Formula; Space group; System; Method; Remark; Mean Fermi velocity [10⁵ m/s]
cubic Ni-Mo compound NiMo; Pm-3m; on the lattice of WMo; DFT-PBE; doubtful; 2.647
NaBi; P4/mmm; -; DFT (LDA); -; 10.57